Calculations on F<sub>6</sub>K<sub>2</sub>U [P-62m] with r2SCAN+U yield a U-projected spin moment magnitude from a calculation with spin-orbit coupling of 1.61 μ_B.
With r2SCAN+U, we obtain for FeO<sub>6</sub>Sr<sub>2</sub>Ta [P2<sub>1</sub>/c] a Fe-projected spin moment magnitude from a calculation with spin-orbit coupling of 4.03 μ_B.
Calculations on BaNi3Au2 [P6/mmm] with r2SCAN yield a Ni-projected spin moment magnitude from a calculation with spin-orbit coupling of 0.55 μ_B and a spin contribution to the total magnetic moment with SOC of 1.45 μB per formula unit.
With r2SCAN+U, we obtain for AgCoO<sub>4</sub>Pa [Imma] a Co-projected spin moment magnitude from a calculation with spin-orbit coupling of 2.60 μ_B.
Calculations on LiCmSiO4 [P21/c] with r2SCAN yield a Cm spin moment magnitude (with SOC) of 6.23 μ_B.
With r2SCAN+U, we obtain for RbNaUCl6 [P-31c] a U-projected spin moment magnitude from a calculation with spin-orbit coupling of 1.77 μ_B and a spin contribution to the total magnetic moment with SOC of 1.90 μB per formula unit.
Calculations on LaHf2Fe9 [R-3m] with r2SCAN yield a La-projected spin moment magnitude from a calculation with spin-orbit coupling of 0.31 μ_B, a Hf-projected spin moment magnitude from a calculation with spin-orbit coupling of 0.65 μ_B and a spin contribution to the total magnetic moment with SOC of 18.50 μB per formula unit.
With r2SCAN, we obtain for LaPuN3 [P-1] a Pu-projected spin moment magnitude from a calculation with spin-orbit coupling of 1.71 μ_B and a spin contribution to the total magnetic moment with SOC of 1.87 μB per formula unit.
With r2SCAN+rVV10, we obtain for FrHgCmSe<sub>3</sub> [Cmcm] a Cm spin moment magnitude (with SOC) of 6.59 μ_B.
Calculations on Cs2ReI5Br [I4mm] with r2SCAN+rVV10 yield a Re-projected spin moment magnitude from a calculation with spin-orbit coupling of 1.91 μ_B.
Calculations on CrF<sub>7</sub>Fr<sub>3</sub> [Pbam] with r2SCAN+U yield a Cr-projected spin moment magnitude from a calculation with spin-orbit coupling of 1.63 μ_B and a spin contribution to the total magnetic moment with SOC of 2.00 μB per formula unit.
With r2SCAN+U, we obtain for FeO<sub>6</sub>PaRa<sub>2</sub> [Fm-3m] a Fe-projected spin moment magnitude from a calculation with spin-orbit coupling of 4.04 μ_B.
Calculations on Ga<sub>6</sub>Hf<sub>3</sub>V<sub>2</sub> [Pmmn] with r2SCAN yield a V-projected spin moment magnitude from a calculation with spin-orbit coupling of 1.55 μ_B.
With r2SCAN, we obtain for Bi<sub>5</sub>VZr<sub>10</sub> [I422] a V-projected spin moment magnitude from a calculation with spin-orbit coupling of 1.78 μ_B.
Calculations on FeK<sub>3</sub>Np<sub>2</sub>O<sub>9</sub> [P-3m1] with r2SCAN yield a Fe-projected spin moment magnitude from a calculation with spin-orbit coupling of 3.85 μ_B and a Np-projected spin moment magnitude from a calculation with spin-orbit coupling of 1.07 μ_B.
Calculations on Rb2KPbCl6 [P21/c] with r2SCAN+rVV10 yield a Pb-projected spin moment magnitude from a calculation with spin-orbit coupling of 0.20 μ_B.